{"formula": "non-crystalline Ge₁₉Si₃₀Te₁₄S₃₇", "xc": "r²SCAN+rVV10", "remark": "a learned potential made the glass", "vibrational entropy at 300 K [k_B per atom]": 3.66, "zero-point energy [meV/atom]": 44.7}
{"formula": "Li4Sr2PbSn", "sg": "Pmm2", "xc": "r²SCAN", "energy above hull [meV/atom]": 0.0, "cohesive energy [eV/atom]": 2.54, "states at Fermi level [per eV per atom]": 0.08, "unenhanced Sommerfeld coefficient [mJ/(mol K²)]": 1.60, "density [g/cm³]": 4.15, "formation energy with spin-orbit coupling [eV/atom]": -0.545}
{"formula": "Ba₂MnGaSe₅", "sg": "Cmc2₁", "xc": "r²SCAN+rVV10", "energy above hull [meV/atom]": 68, "cohesive energy [eV/atom]": 4.18, "states at Fermi level [per eV per atom]": 0.26, "unenhanced Sommerfeld coefficient [mJ/(mol K²)]": 5.58, "density [g/cm³]": 5.34}
{"formula": "orthorhombic Tb₂TiO₅", "xc": "r²SCAN", "isochoric heat capacity (50 K) [J/(mol K)]": 24.0, "isochoric heat capacity (100 K) [J/(mol K)]": 64.0, "isochoric heat capacity (200 K) [J/(mol K)]": 124.0, "isochoric heat capacity (298 K) [J/(mol K)]": 154.4, "isochoric heat capacity (600 K) [J/(mol K)]": 185.6, "isochoric heat capacity (1000 K) [J/(mol K)]": 194.4}
{"formula": "Ba3FeSbO7", "sg": "I4mm", "xc": "r²SCAN+U", "isochoric heat capacity (50 K) [J/(mol K)]": 53, "isochoric heat capacity (100 K) [J/(mol K)]": 126, "isochoric heat capacity (200 K) [J/(mol K)]": 212, "isochoric heat capacity (298 K) [J/(mol K)]": 250, "isochoric heat capacity (600 K) [J/(mol K)]": 284, "isochoric heat capacity (1000 K) [J/(mol K)]": 294}
{"formula": "TiCoCuAl", "sg": "F4̄3m", "xc": "PBEsol+DMFT", "electronic heat capacity coefficient γ [mJ/(mol K²)]": 11.152}
{"formula": "LaAuAs", "sg": "P6₃/mmc", "xc": "r²SCAN", "energy above hull [meV/atom]": 75, "cohesive energy [eV/atom]": 4.56, "states at Fermi level [per eV per atom]": 0.09, "unenhanced Sommerfeld coefficient [mJ/(mol K²)]": 0.66, "density [g/cm³]": 9.42, "formation energy with spin-orbit coupling [eV/atom]": -1.163}
{"formula": "Ti4WZn3", "sg": "P4/mmm", "xc": "r²SCAN", "energy above hull [meV/atom]": 22, "cohesive energy [eV/atom]": 4.08, "states at Fermi level [per eV per atom]": 0.58, "unenhanced Sommerfeld coefficient [mJ/(mol K²)]": 10.88, "density [g/cm³]": 7.59, "formation energy with spin-orbit coupling [eV/atom]": -0.187}
{"formula": "Co₇Cu", "sg": "Fm3̄m", "xc": "PBEsol+DMFT", "electronic heat capacity coefficient γ [mJ/(mol K²)]": 191.52}
{"formula": "Ca₃Rh₂P₃", "sg": "Cmcm", "xc": "r²SCAN", "energy above hull [meV/atom]": 95, "cohesive energy [eV/atom]": 4.52, "states at Fermi level [per eV per atom]": 0.35, "unenhanced Sommerfeld coefficient [mJ/(mol K²)]": 6.56, "density [g/cm³]": 4.54}
{"formula": "BaMg₃Ga₂", "sg": "C2/m", "xc": "r²SCAN", "energy above hull [meV/atom]": 9, "cohesive energy [eV/atom]": 2.46, "states at Fermi level [per eV per atom]": 0.43, "unenhanced Sommerfeld coefficient [mJ/(mol K²)]": 6.12, "density [g/cm³]": 3.78}
{"formula": "W₂As₃", "sg": "P2₁/m", "xc": "r²SCAN", "energy above hull [meV/atom]": 63, "cohesive energy [eV/atom]": 4.94, "states at Fermi level [per eV per atom]": 0.35, "unenhanced Sommerfeld coefficient [mJ/(mol K²)]": 4.20, "density [g/cm³]": 10.88, "formation energy with spin-orbit coupling [eV/atom]": -0.019}
{"formula": "Ge₂Te₃", "sg": "C2/m", "xc": "r²SCAN+rVV10, harmonic, at constant volume", "harmonic heat capacity at 298 K by r2SCAN [J/(mol K)]": 119.0}
{"formula": "Ta₅B₂As", "sg": "I4/mcm", "xc": "r²SCAN", "energy above hull [meV/atom]": 0.0, "cohesive energy [eV/atom]": 7.58, "states at Fermi level [per eV per atom]": 0.20, "unenhanced Sommerfeld coefficient [mJ/(mol K²)]": 3.76, "density [g/cm³]": 14.79, "formation energy with spin-orbit coupling [eV/atom]": -0.710}
{"formula": "Co₅Ni₂Ga", "sg": "Amm2", "xc": "r²SCAN", "energy above hull [meV/atom]": 84, "cohesive energy [eV/atom]": 4.51, "states at Fermi level [per eV per atom]": 0.84, "unenhanced Sommerfeld coefficient [mJ/(mol K²)]": 15.84, "density [g/cm³]": 9.11}
{"formula": "SrFeGe", "sg": "P4/nmm", "xc": "r²SCAN+rVV10", "energy above hull [meV/atom]": 168, "cohesive energy [eV/atom]": 3.97, "states at Fermi level [per eV per atom]": 0.05, "unenhanced Sommerfeld coefficient [mJ/(mol K²)]": 0.39, "density [g/cm³]": 5.35}
{"formula": "amorphous Ca55Al45", "xc": "r²SCAN", "remark": "a learned potential made the glass", "states at Fermi level [per eV per atom]": 0.57, "bare Sommerfeld coefficient [×10⁻⁴ k_B/K per atom]": 1.6}
{"formula": "TiMo", "sg": "Pmmn", "xc": "r²SCAN", "energy above hull [meV/atom]": 30, "cohesive energy [eV/atom]": 5.25, "states at Fermi level [per eV per atom]": 0.94, "unenhanced Sommerfeld coefficient [mJ/(mol K²)]": 4.42, "density [g/cm³]": 7.42}
{"formula": "LaZrCo2Ge2", "sg": "P-3m1", "xc": "PBEsol+DMFT", "electronic heat capacity coefficient γ [mJ/(mol K²)]": 12.786}
{"formula": "La₄Sb₂PSe", "sg": "P2/m", "xc": "r²SCAN+rVV10", "energy above hull [meV/atom]": 31, "cohesive energy [eV/atom]": 5.39, "states at Fermi level [per eV per atom]": 0.29, "unenhanced Sommerfeld coefficient [mJ/(mol K²)]": 5.44, "density [g/cm³]": 6.05, "formation energy with spin-orbit coupling [eV/atom]": -1.795}
{"formula": "Pt2InTe3", "sg": "P-3m1", "xc": "r²SCAN+rVV10, harmonic, at constant volume", "harmonic heat capacity at 298 K by r2SCAN [J/(mol K)]": 145.2}
{"formula": "D03 LaMg₃", "xc": "r²SCAN", "energy above hull [meV/atom]": 0.0, "cohesive energy [eV/atom]": 2.42, "states at Fermi level [per eV per atom]": 0.47, "unenhanced Sommerfeld coefficient [mJ/(mol K²)]": 4.44, "density [g/cm³]": 3.33, "expt.": "Sommerfeld coefficient 3.7 mJ/(mol K²) (specific heat)"}
{"formula": "C54 titanium digermanide (TiGe2)", "xc": "r²SCAN+DMFT at 600 K with a fixed double counting", "magnetic ions' share of the states at the poorer edge of the gap by DMFT, taken as 0 if there is no gap or a wide band sets it [%]": 0.00, "electronic heat capacity coefficient by DMFT [mJ/(mol K²)]": 2.67}
{"formula": "Cs2V2O6·H2O", "sg": "Pbcm", "xc": "r²SCAN", "vibrational entropy (50 K) [J/(mol K)]": 62, "vibrational entropy (100 K) [J/(mol K)]": 139, "vibrational entropy (200 K) [J/(mol K)]": 254, "vibrational entropy (298 K) [J/(mol K)]": 338, "vibrational entropy (600 K) [J/(mol K)]": 516, "vibrational entropy (1000 K) [J/(mol K)]": 663}